[DFT (r2SCAN)] B₅Pr₂ (C2/c): cell volume (56 atoms) = 782.3 Å³
[DFT (r2SCAN)] VPd2Au6 (C2/m): volume of the unit cell = 299.7 Å³, number of atoms in the cell = 18
[DFT (PBEsol)] MoO₈TiW₂ (Cm): conventional cell volume (Z = 2) = 259.9 Å³
[DFT (r2SCAN)] AlB₂Hf₂ (Cmmm): unit-cell volume (Z = 2) = 131.4 Å³, volume per atom = 13.14 Å³
[r2SCAN+rVV10] Pd₂Te₂Ti (I-42d): volume of the conventional unit cell (Z = 4) = 461.2 Å³, volume per atom = 23.06 Å³
[optB88-vdW] MgS (F-43m): unit cell volume (8 atoms) = 187.3 Å³
[PBE+U] Cs₃Cu₂F₉Mn (P4/mmm): volume of the unit cell (15 atoms) = 239.1 Å³
[r2SCAN+rVV10] SSeSi (I2₁2₁2₁): unit cell volume (12 atoms) = 283.9 Å³, volume per atom = 23.66 Å³
[r2SCAN+rVV10] Br₅ThTl (Immm): unit cell volume (Z = 2) = 641.8 Å³
[hybrid DFT (HSE06)] CGaW₂ (P6₃/mmc): cell volume = 105.3 Å³, number of atoms in the cell = 8, volume per atom = 13.17 Å³
[EAM (force field)] AlW₃ (R-3m): unit cell volume (hexagonal axes, 12 atoms) = 198.0 Å³
[SevenNet-0 (machine-learned potential)] Pb2ZnSnS4 (Pmm2): unit cell volume = 195.4 Å³, number of atoms in the cell = 8
[PET-OMat-S (machine-learned potential)] AsSc₂Se (P6₃/mmc): unit-cell volume = 166.7 Å³, number of formula units Z = 2
[revPBE+D3] inverse Heusler CoFe₂Si: volume of the unit cell (16 atoms) = 169.1 Å³, volume per atom = 10.57 Å³
[hybrid DFT (HSE06)] W5MoN6 (P3m1): unit cell volume = 138.4 Å³, number of formula units Z = 1
[DFT (r2SCAN)] HgN₂ (C2/m) (remark: doubtful): conventional cell volume (Z = 2) = 157.2 Å³, volume per atom = 26.21 Å³
[DFT (r2SCAN)] Sr2HfSnO6 (Fm-3m): unit cell volume (Z = 4) = 544.8 Å³
[hybrid DFT (HSE06)] Sr2CuZnN (P4/mmm): unit cell volume (5 atoms) = 110.2 Å³
[DFT (r2SCAN)] BaGe₂KZn₂ (P-3m1): volume of the unit cell (6 atoms) = 165.7 Å³
[MACE-MPA-0 (machine-learned potential)] B-type La2O3 (C2/m): cell volume V (Z = 6) = 503.4 Å³, volume per atom = 16.78 Å³
[rev-vdW-DF2] tin ditelluride (R-3m): conventional cell volume (hexagonal axes) = 569.0 Å³, number of atoms in the cell = 18, volume per atom = 31.61 Å³
[DFT (PBEsol)] RhV (Pmma): cell volume (Z = 2) = 52.83 Å³
[hybrid DFT (HSE06)] silicon diselenide (C2/c): cell volume = 1247 Å³, number of atoms in the cell = 48
[PET-OMAD-S (machine-learned potential)] Ru2IrAg (Pmm2): unit cell volume (Z = 4) = 228.0 Å³
[r2SCAN+U] rhombohedral cobalt hexafluorozirconate: volume of the conventional unit cell (hexagonal axes, 24 atoms) = 361.9 Å³
[DFT (PBE)] Al₂GdGe₂ (P-3m1): unit cell volume (Z = 1) = 107.0 Å³, volume per atom = 21.41 Å³
[DFT (PBEsol)] Pt₄Ru₅ (I4/mmm): unit cell volume = 252.9 Å³, number of atoms in the cell = 18, volume per atom = 14.05 Å³
[DFT (r2SCAN)] MoSi₂W (P4mm): conventional cell volume = 55.82 Å³, number of formula units Z = 1
[DFT (r2SCAN)] alpha-BiLi: volume of the conventional unit cell = 47.28 Å³, number of atoms in the cell = 2, volume per atom = 23.64 Å³
[DFT (r2SCAN)] Fe6RhSi (P4/mmm): volume of the conventional unit cell (8 atoms) = 96.64 Å³
[r2SCAN0+SOC] Bi₂Ga₇P₃Sb₂ (R3m): unit cell volume (hexagonal axes) = 1065 Å³, number of atoms in the cell = 42, volume per atom = 25.36 Å³
[PET-OMAD-S (machine-learned potential)] ZnGePAs (R3m): volume of the unit cell (hexagonal axes, 12 atoms) = 253.8 Å³